| compound | space group | method | remark | magnetic moment [μB/formula unit] |
|---|---|---|---|---|
| CaBiO<sub>2</sub>Br | Cmcm, no. 63 | HSE06 | - | 0.00 |
| NiCr<sub>2</sub>GeO<sub>6</sub> | R3, no. 146 | r2SCAN+U | - | 2.0 |
| ThP | Fm-3m | r2SCAN+rVV10 | - | 0.00 |
| Ta<sub>2</sub>Mo<sub>2</sub>O<sub>11</sub> | R-3m, no. 166 | r2SCAN+rVV10 | - | 0.00 |
| Nb<sub>5</sub>Pt<sub>6</sub>Sn<sub>6</sub> | Cm, no. 8 | PBE | - | 0.00 |
| C14H12CoN2O10 | P-1 | mTASK | - | 2.98 |
| BaV<sub>6</sub>O<sub>11</sub> | P6<sub>3</sub>/mmc, no. 194 | HSE06+D3 | - | 10.00 |
| HoKSe<sub>2</sub> | R-3m, no. 166 | r2SCAN+SOC | other calculations of this phase find no net moment | 3.95 |
| Na<sub>3</sub>CdRh<sub>8</sub>O<sub>16</sub> | Pm, no. 6 | r2SCAN | - | 3.00 |
| BiMnO<sub>2</sub>F<sub>2</sub> | C2/c, no. 15 | PBE+U | other calculations of this phase find no net moment | 4.00 |
| La<sub>2</sub>Si<sub>2</sub>O<sub>7</sub> | C2/m, no. 12 | r2SCAN | - | 0.00 |
| Hg<sub>3</sub>TaF<sub>6</sub> | P-31m, no. 162 | r2SCAN+rVV10 | - | 0.00 |
| Np<sub>2</sub>Pd<sub>2</sub>In | P4/mbm, no. 127 | r2SCAN | not the ground state | 8.02 |
| LaMn<sub>4</sub>Al<sub>8</sub> | I4/mmm, no. 139 | r2SCAN | - | 0.00 |
| ScZr4Ti3Fe16 | P3m1 | r2SCAN | - | 28.26 |
| PdSb3As3P | Pm-3m | LDA | - | 0.00 |
| Y<sub>3</sub>TaO<sub>7</sub> | C222<sub>1</sub>, no. 20 | HSE06 | - | 0.00 |
| Co<sub>4</sub>Ni | I4/m, no. 87 | HSE12s | doubtful: the cell isn't fully relaxed | 9.14 |
| Li<sub>2</sub>GeS<sub>3</sub> | Cmc2<sub>1</sub>, no. 36 | r2SCAN | - | 0.00 |
| RbScHf<sub>2</sub>Se<sub>6</sub> | P-31m, no. 162 | r2SCAN | - | 0.00 |
| D019 Fe3Ga | P63/mmc | PBEsol | - | 6.36 |
| Hf<sub>3</sub>TiC<sub>4</sub> | Pm-3m, no. 221 | r2SCAN | - | 0.00 |
| Hf<sub>6</sub>CoBi<sub>2</sub> | P-62m, no. 189 | r2SCAN | - | 0.00 |
| spinel ZnCr<sub>2</sub>S<sub>4</sub> | Fd-3m, no. 227 | LDA | in its own antiferromagnetic order | 0.00 |
| As2Te2Se | R-3m | r2SCAN+rVV10 | - | 0.00 |
| Pb4FeSb6S14 | P21/c | PBE+U | it relaxed far from the starting structure | 4.0 |
| Li<sub>2</sub>Mg<sub>12</sub>ScInS<sub>16</sub> | P4/mmm, no. 123 | r2SCAN | - | 0.00 |
| CoHf<sub>2</sub>N<sub>2</sub> | I4/mmm, no. 139 | r2SCAN | - | 0.79 |
| NbMn<sub>4</sub>Al | F-43m, no. 216 | r2SCAN | other calculations of this phase find no net moment | 12.17 |
| K<sub>3</sub>Nb(O<sub>2</sub>)<sub>4</sub> | I-42m, no. 121 | r2SCAN | - | 0.00 |
| W2Co3Ni3 | R32 | r2SCAN | - | 0.00 |
| BaHfS3 | P63/mmc | r2SCAN | - | 0.00 |